Calculated properties

trigonal PdNi (space group P3̄m1) / LDA (remark: another spin order may be lower) / magnetic moment: 0.95 μB per formula unit
cubic Cs₂NaAsBr₆ (space group Fm3̄m) / r²SCAN+rVV10 / magnetic moment: 0.00 μB per formula unit
tetragonal Li₇TlBi₂Te (space group I4mm) / r2SCAN / magnetic moment: 0.00 μB per formula unit
orthorhombic ZnSnWO₆ (space group Pbcn) / r²SCANh / magnetic moment: 0.00 μB per formula unit